Computed values

At the r²SCAN+rVV10 level, ScPSe3S (P-1) shows an elastic constant C24 of -3.1 GPa, an elastic constant C25 of 0.6 GPa, an elastic constant C26 of 0.0 GPa, an elastic constant C34 of 2.1 GPa, an elastic constant C35 of 1.3 GPa and an elastic constant C36 of 2.2 GPa.

According to HSE, the (100) surface plane of cesium silver selenide CsAg3Se2 (No. 12) (film 7.6 angstroms in thickness) has a calculated min. direct gap of 1.334 eV.

According to r²SCAN, the thorium gold phosphide ThAu2P2 (No. 12) has a magnetic moment per atom of 0.00 μB/atom.

According to r²SCAN, a neutral missing sulfur atom (v_S) in lautite (CuAsS) (under sulfur-rich conditions) has a formation energy before relaxation of 2.58 eV and a change in net magnetisation of 0.0 Bohr magnetons.

According to r²SCAN, intermetallic HfRh2Ga (No. 139) has a N(E) within ~0.4 eV of E_F of 0.540 states/eV per atom and a highest zone-center phonon frequency of the computed cell of 205.7 cm⁻¹.

According to HSE, the chromium rhodium plutonium oxide Cr2RhPuO8 (No. 65) has a magnitude of the largest Pu magnetic moment within atomic spheres of 2.46 Bohr magnetons, a magnitude of the largest Cr magnetic moment within atomic spheres of 2.34 Bohr magnetons, a magnitude of the largest Rh magnetic moment within atomic spheres of 0.36 Bohr magnetons and a magnitude of the largest O magnetic moment within atomic spheres of 0.20 Bohr magnetons.

According to r²SCAN, Y2RuGaC (P4/mmm) has an Im ε_inter at ħω = 0.5 eV of 36, an Im ε_inter at ħω = 0.75 eV of 23, an Im ε_inter at ħω = 1 eV of 19, an Im ε_inter at ħω = 1.25 eV of 17, an Im ε_inter at ħω = 1.5 eV of 20 and an Im ε_inter at ħω = 2 eV of 22.

At the r²SCAN level, Ir2RhAl3 (Cmmm) shows a N(E) within ~0.2 eV of E_F of 0.291 states/eV per atom.

At the GGA-PBE level, cubic BAs (F-43m) shows a high-frequency dielectric constant of 9.86.

At the GGA-PBEsol level, KMnVF6 (P312) shows a maximum spin magnetic moment on a single atom of 4.522 Bohr magnetons.

At the MS2 level, defect chalcopyrite zinc indium telluride shows an E_f of -0.33 eV atom⁻¹.

According to r²SCAN, intermetallic Ag4Au7Al (No. 164) has a D(E_F) with spin-orbit interaction of 0.28 per eV per atom.

According to r²SCAN, intermetallic NpBe13 (No. 226) has an electron occupation of the 6d subshell per neptunium atom of 2.5, an E_F-referenced center of mass of the occupied Np 6d partial DOS of -2.76 eV, an electron occupation of the 5f subshell per neptunium atom of 3.9 and an E_F-referenced center of mass of the occupied Np 5f partial DOS of -0.78 eV.

According to GGA-PBEsol, the lanthanum lutetium arsenide La5LuAs6 (No. 12) has an E_f of -1.50 eV atom⁻¹.

At the r²SCAN level, La6Mg2N (Fm-3m) shows a μ_0M of 0.066 T and a spin polarisation P(E_F) of -7 %.

According to SCAN, the calcium rhodium oxide CaRh2O6 (No. 162) has an electron spin polarization in an energy window around E_F of -98.11 % and a maximum spin magnetic moment on a single atom of 0.926 Bohr magnetons.

At the r²SCAN+rVV10 level, Y8Ge3PSe3 (No. 166) shows a calculated energy band gap of 0.00 eV.

According to r²SCAN, ordered Mg0.8Cd0.2O (No. 87) (remark: doubtful: two programs disagree under PBEsol; without LO-TO splitting) has a highest Γ-point phonon frequency of 600 cm⁻¹.

At the r²SCAN level, the 121Sb Mössbauer parameters of lanthanum nickel rhodium antimonide La2NiRh3Sb4 (No. 115) shows an average Mössbauer isomer shift (IS) referenced to InSb of 1.73 mm/s.

According to r²SCAN+rVV10, the ytterbium gallium selenide YbGa2Se4 (No. 66) has a mean Bader charge on ytterbium atoms of 1.56 e, a mean Bader charge on gallium atoms of 1.06 e and a mean Bader charge on selenium atoms of -0.92 e.

At the r²SCAN level, Sr4HfSiO8 (Cmmm) shows a magnetic moment per atom of 0.00 μB/atom.

At the HISS level, Pt2B (Pnnm) shows a lowest optical-branch frequency at the BZ center (negative for an imaginary mode) of 75.76 cm⁻¹.

At the MACE-MPA-0 (machine-learned potential) level, mercurous iodide (No. 221) (P = 0.5 GPa) (remark: doubtful: it includes the strain energy of another functional's geometry) shows an enthalpy difference with respect to the I4/mmm structure of 288.4 meV atom⁻¹.

According to DFT-LDA, the (110) surface plane of niobium rhodium antimonide NbRhSb (No. 216) (film 10.9 angstroms in thickness) has a magnetic moment per atom of 0.00 μB/atom.

At the r²SCAN+U level, Fe2O(BO3) (No. 14) shows a largest spin magnetic moment in an atom-centered sphere of 3.95 Bohr magnetons and a ΔE (lowest non-altermagnetic order minus lowest altermagnetic order) of -0.6 meV per magnetic atom.

According to DFT-LDA, indium monosulfide (No. 225) (remark: doubtful: it includes the strain energy of another functional's geometry) has an energy difference ΔE with respect to the R-3m phase of 55.73 meV atom⁻¹.

At the r²SCAN+rVV10 with HSE06 band edges level, P63mc CdS(10-10) on P3121 Te(10-10) shows a valence band offset (CdS relative to Te) of -1.32 eV and a conduction band offset (CdS relative to Te) of 0.46 eV. Experimentally, Te on CdS has a Schottky barrier for electrons of 1.1 eV (evaporated film, blocking contact).

At the PBE0 level, the vacancy-nitrogen pair (v_Al–N_O) in corundum (alumina) (remark: N_O–v_Al can rearrange into a lower defect) shows a trap level E_t − E_v (−/0) of 2.90 eV and a trap level E_t − E_v (3−/−) of 3.41 eV.

At the HSE level, α-tin selenide shows a calculated smallest direct gap of 1.11 eV. When it is measured, the smallest direct gap is 1.2 eV (orthorhombic, 300 K).

At the r²SCAN level, double perovskite Ca2GaTaO6 shows an atomic volume of 11.5 A^3/atom.

According to r²SCAN+rVV10, Ba3Te2Se (No. 71) has an electron occupation of the 5p subshell per barium atom of 6.0, a VBM-referenced center of mass of the occupied Ba 5p partial DOS of -12.45 eV, an electron occupation of the 5s subshell per tellurium atom of 1.9, a VBM-referenced center of mass of the occupied Te 5s partial DOS of -9.25 eV, an electron occupation of the 5p subshell per tellurium atom of 5.4 and a VBM-referenced center of mass of the occupied Te 5p partial DOS of -0.94 eV.

At the r²SCAN level, the palladium arsenide Pd8As (No. 139) (remark: elastically unstable) shows an elastic constant C11 of 255 GPa, an elastic constant C12 of 115 GPa, an elastic constant C13 of 169 GPa, an elastic constant C33 of 195 GPa, an elastic constant C44 of 52.4 GPa and an elastic constant C66 of -3.8 GPa.